First-principles data

r2SCAN meta-GGA run on Ir2AuZn4 [Cmmm] finished: states at the Fermi level per eV per atom of its element (Ir 5d) = 0.47, states at the Fermi level per eV per atom of its element (Au 5d) = 0.048, states at the Fermi level per eV per atom of its element (Zn 3d) = 0.013
r2SCAN with HSE06 band edges run on Ca4Ta2O9 [P2_1/c], interstitial oxygen (remark: further charges may be stable) finished: transition level above valence band (+2/0) = 0.94 eV, transition level below conduction band (+2/0) = 4.64 eV, transition level above valence band (0/-2) = 2.90 eV, transition level below conduction band (0/-2) = 2.68 eV